Computed values

CdInAsS (space group Pca2_1) | r2SCAN+rVV10 | elastic shear modulus: 22 GPa | Young's modulus: 58 GPa
C6H7O2N3 (space group P212121) | r2SCAN+D4 | elastic shear modulus: 9 GPa | Young's modulus: 23 GPa
Sc3Ni8Rh (space group R3m) | r2SCAN meta-GGA | elastic shear modulus: 79.8 GPa | Young's modulus: 206 GPa | Poisson ratio (ν): 0.29 | crystallographic density D_x: 7.55 g/cm3 | K: 167 GPa | universal elastic anisotropy (A_U): 0.12
KNb2Cl11 (space group P-1) | r2SCAN+rVV10 | elastic shear modulus: 5.3 GPa | Young's modulus: 13.9 GPa | Poisson ratio (ν): 0.32 | crystallographic density D_x: 2.76 g/cm3 | K: 12.9 GPa | universal elastic anisotropy (A_U): 3.6
Y2VO4(AsO4) (space group I-4m2) | r2SCAN meta-GGA | elastic shear modulus: 56 GPa | Young's modulus: 148 GPa
Pd3Au2Sn2 (space group C2/m) | r2SCAN meta-GGA | elastic shear modulus: 14.4 GPa | Young's modulus: 41.5 GPa | Poisson ratio (ν): 0.44 | crystallographic density D_x: 12.9 g/cm3 | K: 110 GPa | universal elastic anisotropy (A_U): 15
KSnAs (space group P6_3mc) | r2SCAN meta-GGA | elastic shear modulus: 19 GPa | Young's modulus: 46 GPa
CsCu2BrCl2 (space group P2_1/m) | r2SCAN+rVV10 | elastic shear modulus: 8.9 GPa | Young's modulus: 23.4 GPa | Poisson ratio (ν): 0.31 | crystallographic density D_x: 4.46 g/cm3 | K: 20.5 GPa | universal elastic anisotropy (A_U): 0.86